DFT results

Compound, Symmetry, Method, Shear modulus (Hill average) [GPa], Young's modulus (Hill average) [GPa], Elastic constant C11 [GPa], Elastic constant C12 [GPa], Elastic constant C13 [GPa], Elastic constant C33 [GPa]
Ga2AlBN4, P-42m, PET-OMAD-S (machine-learned potential), 136.8, 340.4, 356.8, 157.0, 160.9, 322.0
CsNbS2, P-6m2, MACE-MPA-0+D3(BJ) (machine-learned potential), 49.74, 125.8, 177.5, 69.60, 41.04, 150.5